SnTe₃O₈ (No. 206) by HSE06 hybrid DFT => volume of the conventional unit cell (Z = 8) 1454 Å³
V₂WZrC₄ (No. 12) by PET-OMat-S (machine-learned potential) => volume of the conventional unit cell 165.7 Å³, number of formula units Z 2, volume per atom 10.36 Å³